formula & space group & method & remark & magnetic moment per formula unit [μB] \\
\hline
monoclinic CdZn$_2$O$_3$ & Cc, #9 & DFT (r2SCAN) & - & 0.00 \\
rhombohedral Zr$_{30}$In$_5$CBi$_{18}$ & R-3m, #166 & DFT (r2SCAN) & - & 0.00 \\
cubic cesium manganese trichloride & - & PBEsol+SOC & - & 0.00 \\
tetragonal RbCoO$_2$ & P4/nmm, #129 & r2SCAN+U+rVV10 & - & 0.00 \\
Pt2Co3Cu3 & C222 & DFT (r2SCAN) & another spin order may be lower & 6.63 \\
Cu3InFe2S6 & C2 & hybrid DFT (HSE06) & not the ground state & 10.00 \\
NaSrAuHgAs2 & Pmma & r2SCAN+rVV10 & - & 0.00 \\
monoclinic Ag$_2$RhSiSe$_5$ & P2$_1$, #4 & r2SCAN+rVV10 & - & 0.00 \\
tetragonal MgMnSe$_2$ & P-4m2, #115 & PBE0 & - & 0.00 \\
triclinic Ni$_2$WO$_5$ & P-1, #2 & r2SCAN+U & - & 0.00 \\
monoclinic YCoB$_5$O$_{10}$ & P2$_1$/c, #14 & r2SCAN+U & - & 3.00 \\
L21 Co$_2$MnGe & - & vdW-DF-cx & - & 5.0 \\